## Ir3RhIn4 [Im-3m]
r²SCAN+SOC results
cell volume: 267.4 Å³
number of atoms in the cell: 16

## NiPd5 [P-6m2]
DFT (r2SCAN) results
cell volume (6 atoms): 86.52 Å³
volume per atom: 14.42 Å³

## AlAsBaO [Cmcm]
DFT (r2SCAN) results
cell volume (Z = 4): 336.6 Å³

## double perovskite strontium copper tellurate
DFT (PBE) results
cell volume (Z = 2): 261.4 Å³

## RbCoH4 [C2/m]
DFT (r2SCAN) results
cell volume: 294.0 Å³
number of formula units Z: 4
volume per atom: 12.25 Å³

## 1T-platinum disulfide
SCAN+rVV10 results
cell volume (3 atoms): 56.70 Å³
volume per atom: 18.90 Å³

## AsBi3Fe4V4 [P-43m]
SevenNet-l3i5 (machine-learned potential) results
cell volume (Z = 1): 198.8 Å³

## CdCu2SSe3Si [Cm]
hybrid DFT (HSE06) results
cell volume: 349.6 Å³
number of formula units Z: 2
volume per atom: 21.85 Å³

## Ag4Al2CuNiTe8 [C2]
PET-OMat-S (machine-learned potential) results
cell volume (32 atoms): 946.5 Å³
volume per atom: 29.58 Å³

## CNNbZr [P4/mmm]
DFT (r2SCAN) results
cell volume (4 atoms): 46.76 Å³
volume per atom: 11.69 Å³

## AsLiNbSi [P4/nmm]
DFT (r2SCAN) results
cell volume (8 atoms): 122.8 Å³
volume per atom: 15.35 Å³

## Cu3NiSe2Te2 [Cmm2]
AM05 results
cell volume (16 atoms): 335.5 Å³
volume per atom: 20.97 Å³

## Ga2Te2S [Cc]
r²SCAN+rVV10 results
cell volume: 574.4 Å³
number of atoms in the cell: 20

## GaPdSn [F-43m]
DFT (LDA) results
cell volume: 233.5 Å³
number of atoms in the cell: 12

## U2Pt2In [P4/mbm]
DFT (r2SCAN) results
cell volume (10 atoms): 226.2 Å³

## BaPd2Bi2 [P4/mmm]
LAK results
cell volume: 151.0 Å³
number of formula units Z: 1

## S8V7 [P-1]
DFT (r2SCAN) results
cell volume (15 atoms): 243.6 Å³

## Co2Cu2Ni [P1]
DFT (PBEsol) results
cell volume: 53.77 Å³
number of formula units Z: 1

## Hg2CdBr6 [C222]
r²SCAN+rVV10 results
cell volume (18 atoms): 586.6 Å³

## rhombohedral bismuth triiodide [R-3]
AM05 results
remark: it relaxed far from the starting structure
cell volume (hexagonal axes, 24 atoms): 1893 Å³

## ferroelectric orthorhombic hafnium oxide
PET-MAD-S 1.6 (machine-learned potential) results
cell volume: 133.7 Å³
number of atoms in the cell: 12

## spinel nickel cobalt sulfide
DFT (PBEsol) results
cell volume: 776.9 Å³
number of formula units Z: 8

## C2TiW [P63/mmc]
DFT (r2SCAN) results
cell volume (8 atoms): 80.88 Å³
volume per atom: 10.11 Å³

## C2PSbY4 [P-6m2]
DFT (PBEsol) results
cell volume: 162.3 Å³
number of formula units Z: 1